Simulation summary

Mg2Pt9Bi in P4/mmm by r2SCAN → spectral reflectance R(λ) at 450 nm 61 %, spectral reflectance R(λ) at 550 nm 64 %, spectral reflectance R(λ) at 633 nm 64 %, spectral reflectance R(λ) at 650 nm 64 %
Y5Pd4Ge6 in Immm by r2SCAN → spectral reflectance R(λ) at 450 nm 46 %, spectral reflectance R(λ) at 550 nm 47 %, spectral reflectance R(λ) at 633 nm 47 %, spectral reflectance R(λ) at 650 nm 47 %
CaAg2 in Fd-3m by r2SCAN → spectral reflectance R(λ) at 450 nm 64 %, spectral reflectance R(λ) at 550 nm 82 %, spectral reflectance R(λ) at 633 nm 86 %, spectral reflectance R(λ) at 650 nm 86 %
Sc5Pd4Si6 in Immm by r2SCAN → spectral reflectance R(λ) at 450 nm 49 %, spectral reflectance R(λ) at 550 nm 50 %, spectral reflectance R(λ) at 633 nm 49 %, spectral reflectance R(λ) at 650 nm 49 %
CaLaY2Ru in P4/mmm by r2SCAN → spectral reflectance R(λ) at 450 nm 53 %, spectral reflectance R(λ) at 550 nm 47 %, spectral reflectance R(λ) at 633 nm 54 %, spectral reflectance R(λ) at 650 nm 56 %
Ni6AuZn5 in P2/m by r2SCAN → spectral reflectance R(λ) at 450 nm 44 %, spectral reflectance R(λ) at 550 nm 56 %, spectral reflectance R(λ) at 633 nm 61 %, spectral reflectance R(λ) at 650 nm 62 %
HfRh5Si in P4/mmm by r2SCAN → spectral reflectance R(λ) at 450 nm 57 %, spectral reflectance R(λ) at 550 nm 49 %, spectral reflectance R(λ) at 633 nm 55 %, spectral reflectance R(λ) at 650 nm 57 %
Y5As4P in I4/m by r2SCAN → spectral reflectance R(λ) at 450 nm 35 %, spectral reflectance R(λ) at 550 nm 35 %, spectral reflectance R(λ) at 633 nm 37 %, spectral reflectance R(λ) at 650 nm 37 %
Sc2MgCrC in P4/mmm by r2SCAN → spectral reflectance R(λ) at 450 nm 48 %, spectral reflectance R(λ) at 550 nm 49 %, spectral reflectance R(λ) at 633 nm 48 %, spectral reflectance R(λ) at 650 nm 48 %
Na2PdAuIn4 in Amm2 by r2SCAN → spectral reflectance R(λ) at 450 nm 62 %, spectral reflectance R(λ) at 550 nm 63 %, spectral reflectance R(λ) at 633 nm 65 %, spectral reflectance R(λ) at 650 nm 66 %
Ir4InB4 in P42/n by r2SCAN → spectral reflectance R(λ) at 450 nm 45 %, spectral reflectance R(λ) at 550 nm 46 %, spectral reflectance R(λ) at 633 nm 47 %, spectral reflectance R(λ) at 650 nm 48 %
Cu3Zn2Si in P63/mmc by r2SCAN → spectral reflectance R(λ) at 450 nm 69 %, spectral reflectance R(λ) at 550 nm 67 %, spectral reflectance R(λ) at 633 nm 66 %, spectral reflectance R(λ) at 650 nm 65 %
V4W5Mo2 in C2/m by r2SCAN → spectral reflectance R(λ) at 450 nm 56 %, spectral reflectance R(λ) at 550 nm 56 %, spectral reflectance R(λ) at 633 nm 58 %, spectral reflectance R(λ) at 650 nm 59 %
PuZrB4 in P6/mmm by r2SCAN → spectral reflectance R(λ) at 450 nm 47 %, spectral reflectance R(λ) at 550 nm 49 %, spectral reflectance R(λ) at 633 nm 51 %, spectral reflectance R(λ) at 650 nm 51 %
Sc5In2 in R-3m by r2SCAN → spectral reflectance R(λ) at 450 nm 47 %, spectral reflectance R(λ) at 550 nm 53 %, spectral reflectance R(λ) at 633 nm 54 %, spectral reflectance R(λ) at 650 nm 53 %
Pt5Ga3 in Pbam by r2SCAN → spectral reflectance R(λ) at 450 nm 53 %, spectral reflectance R(λ) at 550 nm 57 %, spectral reflectance R(λ) at 633 nm 62 %, spectral reflectance R(λ) at 650 nm 63 %
Rh4CuGa3 in Pmmm by r2SCAN → spectral reflectance R(λ) at 450 nm 50 %, spectral reflectance R(λ) at 550 nm 52 %, spectral reflectance R(λ) at 633 nm 54 %, spectral reflectance R(λ) at 650 nm 54 %
CrRh2Pd in P4/mmm by r2SCAN → spectral reflectance R(λ) at 450 nm 66 %, spectral reflectance R(λ) at 550 nm 70 %, spectral reflectance R(λ) at 633 nm 73 %, spectral reflectance R(λ) at 650 nm 74 %
Hf3AlB4 in Pmmm by r2SCAN → spectral reflectance R(λ) at 450 nm 51 %, spectral reflectance R(λ) at 550 nm 48 %, spectral reflectance R(λ) at 633 nm 48 %, spectral reflectance R(λ) at 650 nm 48 %
Ba4HgIn in P4/mmm by r2SCAN → spectral reflectance R(λ) at 450 nm 43 %, spectral reflectance R(λ) at 550 nm 53 %, spectral reflectance R(λ) at 633 nm 58 %, spectral reflectance R(λ) at 650 nm 58 %
YScMg2 in P4/mmm by r2SCAN → spectral reflectance R(λ) at 450 nm 57 %, spectral reflectance R(λ) at 550 nm 53 %, spectral reflectance R(λ) at 633 nm 56 %, spectral reflectance R(λ) at 650 nm 56 %
LaPt2Zn3 in P6/mmm by r2SCAN → spectral reflectance R(λ) at 450 nm 41 %, spectral reflectance R(λ) at 550 nm 56 %, spectral reflectance R(λ) at 633 nm 65 %, spectral reflectance R(λ) at 650 nm 66 %
Nb3Se3S in P63/m by r2SCAN → spectral reflectance R(λ) at 450 nm 36 %, spectral reflectance R(λ) at 550 nm 43 %, spectral reflectance R(λ) at 633 nm 41 %, spectral reflectance R(λ) at 650 nm 41 %
Au4Zn3Ga in I4/mmm by r2SCAN → spectral reflectance R(λ) at 450 nm 71 %, spectral reflectance R(λ) at 550 nm 72 %, spectral reflectance R(λ) at 633 nm 74 %, spectral reflectance R(λ) at 650 nm 75 %